Simulation summary

intermetallic ZrAl [#123] / DFT-PBEsol / volume of the conventional unit cell: 37.58 Å³ / number of formula units Z: 1 / volume per atom: 18.79 Å³
CrP2O7 [#4] / r2SCAN+rVV10 / cell volume: 242.0 Å³ / number of atoms in the cell: 20
intermetallic Ca5Pd4Au [#123] / PET-OMAD-S (machine-learned potential) / conventional cell volume (10 atoms): 212.3 Å³ / volume per atom: 21.23 Å³
intermetallic PtCu3Al4 [#229] / DFT-PBEsol / conventional cell volume (16 atoms): 212.7 Å³ / volume per atom: 13.29 Å³
hafnium niobium oxide (Hf3NbO) [#221] / DFT-r2SCAN / unit cell volume: 87.40 Å³ / number of atoms in the cell: 5
CaCuBN [#129] / DFT (LDA) / cell volume: 92.62 Å³ / number of atoms in the cell: 8 / volume per atom: 11.58 Å³
Mg3CdS3Se [#38] / DFT-PBE / volume of the conventional unit cell: 395.2 Å³ / number of formula units Z: 2
copper iodide (CuI) [#12] / optB88-vdW / conventional cell volume (Z = 4): 251.8 Å³
europium silicide (Eu2Si) [#62] / DFT-PBE / unit cell volume: 347.2 Å³ / number of formula units Z: 4
intermetallic Au4In [#187] / PET-OMat-S (machine-learned potential) (remark: doubtful: it relaxed to a cell whose proportions differ from the given one's by over 8%) / cell volume V (Z = 2): 193.7 Å³
hafnium zirconium selenide (HfZr3Se8) [#47] / SevenNet-l3i5 (machine-learned potential) / unit-cell volume (12 atoms): 283.0 Å³
zirconium gold sulfide (ZrAu3S4) [#215] / PET-OMat-S (machine-learned potential) / volume of the unit cell (Z = 1): 217.0 Å³
L11 PtPd [R-3m] / EAM (force field) / unit cell volume (hexagonal axes): 88.36 Å³ / number of atoms in the cell: 6
Li2Pd4GeSi [#123] / r2SCAN+rVV10 / unit cell volume: 105.3 Å³ / number of formula units Z: 1
intermetallic TaMo7 [#123] / AM05 / unit cell volume: 123.9 Å³ / number of formula units Z: 1
In8NAs4Sb3 [P3m1] / DFT (LDA) / cell volume: 450.7 Å³ / number of formula units Z: 1